First-principles data

| compound | space group | theory | remark | result |
|---|---|---|---|---|
| Ge5Te2 | P-4m2 | r²SCAN+D4 | - | unit cell volume 191.5 Å³; number of atoms in the cell 7 |
| Pd1 Te4 Y5 | No. 87 | GGA-PBEsol | - | cell volume (20 atoms) 547.3 Å³ |
| Cs1 Lu7 S11 | No. 64 | r²SCAN+rVV10 | - | cell volume V 3768 Å³; number of atoms in the cell 152; volume per atom 24.79 Å³ |
| Cl5 K1 Mn1 Rb1 | No. 129 | r²SCAN+U | - | cell volume V (Z = 2) 466.2 Å³ |
| Cs2SeS2 | Cmc21 | PET-OMat-S (machine-learned potential) | - | volume of the conventional unit cell 750.5 Å³; number of formula units Z 4 |
| Na3CuSeCl2 | R-3m | r²SCAN+rVV10 | - | cell volume V (hexagonal axes) 882.0 Å³; number of atoms in the cell 42 |
| Fe5 Mn2 Pd1 | No. 44 | GGA-PBEsol | not the ground state | cell volume 172.0 Å³; number of formula units Z 2 |
| K2MnV2O7 | C2/c | r²SCAN+rVV10 | - | unit cell volume 679.2 Å³; number of atoms in the cell 48 |
| B1 C1 Nb1 | No. 63 | r2SCAN meta-GGA | - | unit cell volume (12 atoms) 113.5 Å³; volume per atom 9.460 Å³ |
| Al1 Pb1 Si2 Y2 | No. 2 | MACE-MPA-0 (machine-learned potential) | - | cell volume 133.4 Å³; number of formula units Z 1 |
| Hf4 S10 Zr1 | No. 12 | SevenNet-l3i5 (machine-learned potential) | - | cell volume 586.3 Å³; number of formula units Z 2 |
| As1 Cu1 In1 O5 | No. 14 | r²SCAN+rVV10 | - | unit cell volume 775.7 Å³; number of formula units Z 8; volume per atom 12.12 Å³ |